formula & space group & system & theory & result \\
\hline
YBi(AsO4)2 & I-4m2 & - & r²SCAN & K/μ 2.73; speed of sound (longitudinal) 5.77 km/s; shear sound velocity 2.86 km/s; mean acoustic wave velocity 3.21 km/s; Debye temperature 400 K; minimum lattice thermal conductivity κ$_{min}$ 1.1 W m-1 K-1 \\
Cd3BeS4 & P-43m & - & r²SCAN & average frequency weighted by the Cd partial VDOS 101 cm-1; average frequency weighted by the Be partial VDOS 426 cm-1; average frequency weighted by the S partial VDOS 257 cm-1 \\
ordered Ba$_{0.8}$Sr$_{0.2}$S & Immm, no. 71 & 300 K & r2SCAN+rVV10 & third-order force as a percentage of the second-order force for classical thermal displacements 19; percentage contribution of four-phonon processes to the scattering of heat-carrying phonons 7; percentage contribution of tunneling to thermal conductivity 3 \\
Ca5Si2N6 & C2/m & interstitial H & DD-RSH-CAM & (1−/1+) level relative to the valence band maximum 2.60 eV; (1−/1+) level's depth below the conduction band minimum 1.77 eV \\
SbTeY & Pnma, no. 62 & (102) facet & r²SCAN & surface energy σ 0.6 J/m2 \\
HfRh$_{5}$Y$_{4}$ & P4/mmm, no. 123 & - & PBEsol & mean atomic volume 19 A^3/atom \\
ordered RuGe$_{0.5}$Si$_{0.5}$ & P2$_{1}$, no. 4 & - & r²SCAN & mean atomic volume 14 A^3/atom \\
C$_{14}$H$_{24}$Br$_{3}$CoN$_{4}$ & P$\bar{1}$, no. 2 & - & r2SCAN+rVV10 shifted to the HSE06 gap & zero-frequency electronic refractive index 1.93; high-frequency dielectric constant 3.73; optical constant n at 589 nm 2.12; zero-frequency electronic birefringence Δn(0) 0.117; refractive-index anisotropy at 589 nm 0.350; direct absorption onset at α = 1 μm⁻¹ 2.56 eV \\